Computed values

WC gives D022 MoNi3 [I4/mmm] a conventional cell volume of 91.44 Å³ and a number of atoms in the cell of 8.
DFT (r2SCAN) predicts that In3Ga2As5 [I-4m2] has a unit-cell volume of 522.3 Å³ and a number of atoms in the cell of 20.
DFT (r2SCAN) predicts that RuCr [P63/mmc] has a volume of the unit cell of 150.7 Å³ and a number of formula units Z of 6.
EAM (force field) gives Al2NiAg [R3m] (remark: doubtful: it relaxed to a cell whose proportions differ from the given one's by over 8%) a unit-cell volume (hexagonal axes, Z = 3) of 186.1 Å³.
PET-OMAD-S (machine-learned potential) gives LaYSbBi [R3m] a cell volume V (hexagonal axes) of 385.9 Å³, a number of formula units Z of 3 and a volume per atom of 32.16 Å³.
DFT (r2SCAN) gives rutile HfO2 [P42/mnm] a unit cell volume of 74.38 Å³, a number of atoms in the cell of 6 and a volume per atom of 12.40 Å³.
hybrid DFT (HSE06) predicts that Ga4NAs2Sb [I-42m] has a unit cell volume of 327.3 Å³, a number of formula units Z of 2 and a volume per atom of 20.46 Å³.
DFT (PBEsol) predicts that V4Sr5O15 [P-3m1] has a unit-cell volume of 279.4 Å³ and a number of atoms in the cell of 24.